{"compound": "AgSc₃N(110)", "space_group": "I4/mcm, no. 140", "method": "r²SCAN", "E_surf [J m-2]": 1.44}
{"compound": "nitryl fluoride(311)", "space_group": "Cmc2₁, no. 36", "method": "r2SCAN+rVV10", "E_surf [J m-2]": 0.14}
{"compound": "CuSe", "space_group": "Cmcm", "system": "(110) surface, ending in Cu over 2 Cu", "method": "r²SCAN", "E_surf [J m-2]": 0.35}
{"compound": "PaB₁₂(211)", "space_group": "Fm3̄m, no. 225", "method": "r2SCAN+rVV10", "E_surf [J m-2]": 3.37}
{"compound": "InMoHf₂(210)", "space_group": "Fm3̄m, no. 225", "method": "r²SCAN", "E_surf [J m-2]": 2.02}
{"compound": "YLuO₃(101̄2)", "space_group": "P6₃/mmc, no. 194", "method": "r²SCAN", "E_surf [J m-2]": 1.38}
{"compound": "Rh₄Ru(0001)", "space_group": "R3̄m, no. 166", "method": "r²SCAN", "E_surf [J m-2]": 2.17}
{"compound": "Zr₃O(112̄3)", "space_group": "R3̄c, no. 167", "method": "r²SCAN", "E_surf [J m-2]": 1.82}
{"compound": "K₂Rb₂OCl₂(001)", "space_group": "I4/mmm, no. 139", "method": "r2SCAN+rVV10", "E_surf [J m-2]": 0.15}
{"compound": "MoMnC", "space_group": "P2/m", "system": "(101) surface", "method": "r²SCAN", "E_surf [J m-2]": 2.10}
{"compound": "Al₃YC₃(101̄0)", "space_group": "P6₃/mmc, no. 194", "system": "outermost layer Al₂C (out of Al₃C₃), subsurface AlC₂ (out of Al₃C₃) and 2 Y", "method": "r²SCAN", "E_surf [J m-2]": 1.79}
{"compound": "Co₃FeY₂(101̄0)", "space_group": "P6₃/mmc, no. 194", "system": "8.8 Å film", "method": "HSE", "remark": "doubtful: it includes the strain energy of another functional's geometry", "E_surf [J m-2]": 0.95}
{"compound": "Bi₂AsTe(101̄0)", "space_group": "R3̄m, no. 166", "system": "5.2 Å film", "method": "HSE", "remark": "doubtful: it includes the strain energy of another functional's geometry", "E_surf [J m-2]": 0.18}
{"compound": "warwickite MgScO₄B(210)", "method": "r²SCAN", "E_surf [J m-2]": 0.85}
{"compound": "TaRh2Zn", "space_group": "I4/mmm", "system": "(100) surface, 6.1 Å film", "method": "WC", "remark": "doubtful: it includes the strain energy of another functional's geometry", "E_surf [J m-2]": 2.82}
{"compound": "SnN₂Se₂(100)", "space_group": "C2/m, no. 12", "system": "outermost layer Se, subsurface N", "method": "r2SCAN+rVV10", "E_surf [J m-2]": 0.30}
{"compound": "Ga₃PtNi₂(010)", "space_group": "Cmmm, no. 65", "system": "no spin", "method": "r²SCAN", "E_surf [J m-2]": 1.55}
{"compound": "SnCdPbTe₃(100)", "space_group": "Imm2, no. 44", "system": "4.4 Å film", "method": "DFT-LDA", "remark": "doubtful: it includes the strain energy of another functional's geometry", "E_surf [J m-2]": 0.36}
{"compound": "Sn₈Zn₇CuAg₁₆Te₈S₂₄(111)", "space_group": "Cm, no. 8", "method": "r2SCAN+rVV10", "E_surf [J m-2]": 0.55}
{"compound": "Ti₂ZnSrO₆(010)", "space_group": "C2/c, no. 15", "system": "outermost layer Zn, subsurface 2 O and Sr", "method": "r²SCAN", "E_surf [J m-2]": 0.90}
{"compound": "GaTiSbO6", "space_group": "P-421m", "system": "(001) surface", "method": "r²SCAN", "E_surf [J m-2]": 1.31}
{"compound": "C₂H₅KN₃O₃PS₂(010)", "space_group": "P1̄, no. 2", "system": "outermost layer H, subsurface HO", "method": "r2SCAN+rVV10", "E_surf [J m-2]": 0.26}
{"compound": "VSe₄(111̄)", "space_group": "C2/c, no. 15", "system": "outermost layer 2 Se, subsurface Se", "method": "r2SCAN+rVV10", "E_surf [J m-2]": 0.17}
{"compound": "GaIn₄N₅(121)", "space_group": "I4̄, no. 82", "method": "r2SCAN+rVV10", "remark": "may be polar", "E_surf [J m-2]": 2.21}
{"compound": "PbCs₂Ge(001)", "space_group": "I4₁cd, no. 110", "method": "r²SCAN", "E_surf [J m-2]": 0.21}
{"compound": "PdAu6In", "space_group": "I4/mmm", "system": "(116) surface", "method": "r²SCAN", "E_surf [J m-2]": 0.95}
{"compound": "TiAl6", "space_group": "C2/m", "system": "(100) surface, 4.7 Å film", "method": "PET-MAD-S 1.6 (machine-learned potential)", "E_surf [J m-2]": 1.02}
{"compound": "wolframite InTaO4", "space_group": "P2/c", "system": "(001) surface, 5.2 Å film", "method": "DFT-LDA", "remark": "doubtful: it includes the strain energy of another functional's geometry", "E_surf [J m-2]": 1.53}
{"compound": "ZnV(101)", "space_group": "P4/mmm, no. 123", "method": "r²SCAN", "E_surf [J m-2]": 2.05}
{"compound": "Ni2Al3Ge", "space_group": "Pn-3m", "system": "(221) surface, no spin", "method": "r²SCAN", "E_surf [J m-2]": 1.61}
{"compound": "AlMnY(101)", "space_group": "Imma, no. 74", "method": "r²SCAN", "E_surf [J m-2]": 1.48}
{"compound": "Al₁₉Ir₈Li₉(112̄4)", "space_group": "P3̄1m, no. 162", "method": "r²SCAN", "E_surf [J m-2]": 1.43}